Simulation summary

crystal	symmetry	system	functional	remark	result
Ba2HfO4 (barium hafnium oxide)	I4/mmm	(0 0 1) face	band alignment in G0W0 (on r2SCAN's bands)	-	E_vac − E_VBM (G0W0, lowest-energy surface) 5.09 eV; surface G0W0 electron affinity -0.23 eV
Dy3GaO6	Cmc21	(110) surface	band alignment in G0W0 (on r2SCAN's bands)	4f levels left out	E_vac − E_VBM (G0W0, lowest-energy surface) 6.90 eV; G0W0 electron affinity of the most stable surface 0.94 eV
Cd4BeTe5 (cadmium beryllium telluride)	I-4	(1 3 2) face	band alignment in G0W0 (on r2SCAN's bands)	-	E_vac − E_VBM (G0W0, lowest-energy surface) 6.33 eV; surface G0W0 electron affinity 4.10 eV
(0 1 0) MgAlGeN3 surface	Cc	-	G0W0@r2SCAN, with the vacuum from r2SCAN	-	E_vac − E_VBM (G0W0, lowest-energy surface) 7.01 eV; G0W0 electron affinity of the most stable surface 1.89 eV